Simulation summary

hybrid DFT (HSE06) gives a P substitutional on Ta (P_Ta) in glassy O-Ta (28.6 at.% Ta, balance O) (remark: this method failed its lab check; a learned potential made the glass) a σ[ε(0/-2)] over sites, level referenced to the VBM of 0.22 eV.
hybrid DFT (HSE06) predicts that a C substitutional on Si (C_Si) in glassy SiN (atomic ratio Si:N = 42.9:57.1) (remark: this method failed its lab check in oxides; a learned potential made the glass) has a σ[ε(0/-1)] over sites, level referenced to the VBM of 0.37 eV, a σ[ε(-1/-2)] over sites, level referenced to the VBM of 0.96 eV and a σ[ε(0/-2)] over sites, level referenced to the VBM of 0.53 eV.
hybrid DFT (HSE06) gives Ti in an interstitial position (Ti_i) in glassy Al-N (50 at.% N, balance Al) (remark: this method failed its lab check in oxides; a learned potential made the glass) a σ[ε(+3/+2)] over sites, level referenced to the VBM of 0.35 eV, a σ[ε(+2/+1)] over sites, level referenced to the VBM of 0.41 eV, a σ[ε(+1/0)] over sites, level referenced to the VBM of 0.29 eV and a σ[ε(+2/0)] over sites, level referenced to the VBM of 0.25 eV.
hybrid DFT (HSE06) predicts that Ag in an interstitial position (Ag_i) in glassy O-Sr-Ti (20 at.% Sr and 20 at.% Ti, balance O) (remark: this method failed its lab check; a learned potential made the glass) has a σ[ε(+2/+1)] over sites, level referenced to the VBM of 0.27 eV, a σ[ε(+1/0)] over sites, level referenced to the VBM of 0.24 eV, a σ[ε(0/-1)] over sites, level referenced to the VBM of 0.33 eV and a σ[ε(+1/-1)] over sites, level referenced to the VBM of 0.22 eV.
hybrid DFT (HSE06) gives a Pt substitutional on Si (Pt_Si) in glassy O-Si-N (36.4 at.% Si and 18.2 at.% N, balance O) (remark: this method failed its lab check in oxides; a learned potential made the glass; HSE06 spreads holes too much in silica) a σ[ε(+1/0)] over sites, level referenced to the VBM of 0.62 eV, a σ[ε(0/-1)] over sites, level referenced to the VBM of 0.42 eV and a σ[ε(-1/-2)] over sites, level referenced to the VBM of 0.68 eV.
hybrid DFT (HSE06) gives a Zn substitutional on Si (Zn_Si) in glassy O-Hf-Si-N (18.2 at.% Hf, 18.2 at.% Si and 18.2 at.% N, balance O) (remark: this method failed its lab check in oxides; a learned potential made the glass) a σ[ε(0/-1)] over sites, level referenced to the VBM of 0.32 eV, a σ[ε(-1/-2)] over sites, level referenced to the VBM of 0.42 eV and a σ[ε(0/-2)] over sites, level referenced to the VBM of 0.36 eV.